{"formula": "β-selenium tetrachloride", "xc": "PET-MAD (a learned potential that was trained on r²SCAN), at its own relaxed structure and not DFT's", "cell volume V (80 atoms) [Å³]": 2290, "volume per atom [Å³]": 28.63}
{"formula": "Zn (zinc)", "sg": "Fm-3m, cubic", "xc": "r²SCAN", "cell volume V [Å³]": 57.20, "number of atoms in the cell": 4, "volume per atom [Å³]": 14.30}
{"formula": "BMoNi", "sg": "Pnma, orthorhombic", "xc": "GGA-PBE", "cell volume V [Å³]": 124.1, "number of formula units Z": 4}
{"formula": "Laves phase Bi2Rb", "xc": "HSE06+D3", "cell volume V (Z = 8) [Å³]": 829.0, "volume per atom [Å³]": 34.54}
{"formula": "Ba2MnO6Pb", "sg": "Fm-3m, cubic", "xc": "r²SCAN+U", "cell volume V (40 atoms) [Å³]": 547.6, "volume per atom [Å³]": 13.69}
{"formula": "Ca2FeGe2O7", "sg": "P-42_1m, tetragonal", "xc": "PBE+U", "cell volume V (Z = 2) [Å³]": 347.5, "volume per atom [Å³]": 14.48}
{"formula": "K2NiF4-type Ca2GeO4", "sg": "I4/mmm", "xc": "r²SCAN", "cell volume V [Å³]": 162.8, "number of formula units Z": 2}
{"formula": "Hf2NZn", "sg": "P6_3/mmc, hexagonal", "xc": "r²SCAN", "cell volume V [Å³]": 124.0, "number of formula units Z": 2}